DFT results

| Formula | Symmetry | Method | Remark | Result |
|---|---|---|---|---|
| β-MoSi2 | - | revPBE | - | unit cell volume 122.5 Å³; number of formula units Z 3 |
| Ge2Nb2W | P4/mbm | SOGGA | - | unit cell volume 157.6 Å³; number of formula units Z 2 |
| O4Pb2Ti | I4/mmm | DFT (r2SCAN) | - | unit cell volume 196.9 Å³; number of formula units Z 2 |
| FScSe | P6_3mc | PET-MAD-S 1.6 (machine-learned potential) | - | unit cell volume (6 atoms) 106.4 Å³ |
| MoTe4W | Pmmn | rVV10 | - | unit cell volume 319.4 Å³; number of formula units Z 2; volume per atom 26.62 Å³ |
| CaGa2O5Pb | Cm | DFT (r2SCAN) | - | unit cell volume 463.8 Å³; number of atoms in the cell 36 |
| F7In2K | Cmmm | hybrid DFT (HSE06) | - | unit cell volume (20 atoms) 305.2 Å³; volume per atom 15.26 Å³ |
| Al8Mn3Nb | Pmmm | DFT (r2SCAN) | - | unit cell volume 175.0 Å³; number of atoms in the cell 12; volume per atom 14.58 Å³ |
| Co2Ga3Mn | P4/mmm | SevenNet-0 (machine-learned potential) | doubtful: it relaxed to a cell whose proportions differ from the given one's by over 8% | unit cell volume (Z = 1) 74.49 Å³; volume per atom 12.42 Å³ |
| NbSi6TaTi | P2 | DFT-PBEsol | - | unit cell volume 127.6 Å³; number of atoms in the cell 9 |
| OSn | Pca2_1 | r2SCAN+rVV10 | - | unit cell volume (Z = 4) 152.1 Å³ |
| HfPt2Se6 | C2/m | rev-vdW-DF2 | - | unit cell volume 407.6 Å³; number of atoms in the cell 18 |